Calculated properties

- La4Al2O (I4/mmm): PET-OMat-S (machine-learned potential) cell volume 402.2 Å³, number of formula units Z 2
- SrCuInSe3 (P2_1/m, monoclinic): DFT (r2SCAN) volume of the conventional unit cell 295.9 Å³, number of atoms in the cell 12
- β-NiUO4: r2SCAN+U conventional cell volume (Z = 4) 290.2 Å³
- Bi8Te (Pnma, orthorhombic): vdW-DF3-opt2 unit cell volume 1266 Å³, number of atoms in the cell 36
- Ta2HfGe3C6 (P3m1, trigonal): HISS volume of the unit cell 158.4 Å³, number of formula units Z 1, volume per atom 13.20 Å³
- Hg4TeSe2S (P-42m, tetragonal): Stillinger-Weber (force field) volume of the unit cell 229.2 Å³, number of formula units Z 1, volume per atom 28.65 Å³
- BeCN2 (I-4m2): PET-OMat-S (machine-learned potential) cell volume V 76.92 Å³, number of atoms in the cell 8
- BiSI (C2/m, monoclinic): MACE-MPA-0+D3(BJ) (machine-learned potential) unit cell volume (12 atoms) 364.6 Å³
- InGaAlAs3 (P3m1, trigonal): DFT (PBEsol) conventional cell volume (6 atoms) 147.3 Å³
- NiFeSe2 (Pmma, orthorhombic): r2SCAN+rVV10 conventional cell volume 134.7 Å³, number of formula units Z 2
- Hf2Tl2S (P-3m1, trigonal): DFT (r2SCAN) cell volume V (Z = 1) 108.8 Å³
- MnPtGa (F-43m, cubic): DFT (r2SCAN) (remark: not the ground state) unit-cell volume (Z = 4) 213.9 Å³
- CaInGaO4 (Pnma, orthorhombic): hybrid DFT (HSE06) volume of the conventional unit cell 369.9 Å³, number of atoms in the cell 28
- Ra11Sb10 (Immm, orthorhombic): r2SCAN+rVV10 unit cell volume 3566 Å³, number of formula units Z 4
- Na3ScV2O8 (Pnnm, orthorhombic): DFT (r2SCAN) cell volume V 359.8 Å³, number of atoms in the cell 28, volume per atom 12.85 Å³
- CaVB4 (P6/mmm): DFT (r2SCAN) unit cell volume 57.82 Å³, number of formula units Z 1